Simulation summary

In experiments on Ca2CoSi2O7 (P-421m), the refractive index is 1.6764 (at 589 nm, greatest principal value). According to r2SCAN+U shifted to the HSE06 gap, tetragonal Ca2CoSi2O7 in P-42_1m, #113 has a long-wavelength refractive index of 1.69, an optical permittivity ε_opt of 2.86, a refractive index at a wavelength of 589 nm of 1.71, a static electronic birefringence of 0.001, a Δn(589 nm) of 0.003 and an Abbe value of 53.
According to r2SCAN+U shifted to the HSE06 gap, monoclinic Pb3Fe2(PO4)4 in P2_1/c, #14 has a long-wavelength refractive index of 1.88, an optical permittivity ε_opt of 3.55, a refractive index at a wavelength of 589 nm of 1.93, a static electronic birefringence of 0.019, a Δn(589 nm) of 0.021 and an Abbe value of 23.
At the r2SCAN+U shifted to the HSE06 gap level, trigonal LiAc3Co2O9 in P-3m1, #164 shows a long-wavelength refractive index of 2.50, an optical permittivity ε_opt of 6.27, a refractive index at a wavelength of 589 nm of 2.78, a static electronic birefringence of 0.018, a Δn(589 nm) of 0.059 and a direct absorption edge (α = 1 μm⁻¹) of 2.66 eV.
At the r2SCAN shifted to the HSE06 gap level, cubic NaBi2Sb3O11 in Pn-3, #201 shows a long-wavelength refractive index of 2.06, an optical permittivity ε_opt of 4.25, a refractive index at a wavelength of 589 nm of 2.11, an Abbe value of 30, a direct absorption edge (α = 1 μm⁻¹) of 4.48 eV and a theoretical excess of the optical onset over the energy gap of 0.26 eV.